DFT results

Within PBEsol, Ir2Ni4In2BC [I4/mmm] is found to have an average volume per atom of 12.4 Å3/atom.

Within r²SCAN + spin-orbit coupling, monoclinic Mg3CrI8 [C2/m] is found to have a spin magnetization of 0.11 T.

Within r²SCAN+rVV10, a random solid solution of Bi1.467Ga0.533Te3 [R-3m] (remark: The cell didn't keep the structure that is given, since its atoms moved up to 1.1 Å from their sites, so its values are those of a distorted form) is found to have a mean bond length dav(Bi–Te) of 3.17 Å and a mean bond length dav(Ga–Te) of 3.11 Å.

LiSc(CN2)2 [Pbcn] was studied in r2SCAN, where its density of states effective mass for electrons equals 4.6 m₀, its 300 K effective density of conduction-band states NC equals 2.5e+20 cm⁻³, its energy difference between the first and second conduction bands equals 0.00 eV, its mh equals 1.3 m₀, its density-of-states mass md* for holes equals 2.0 m₀ and its effective valence band density of states (300 K) equals 6.9e+19 cm⁻³.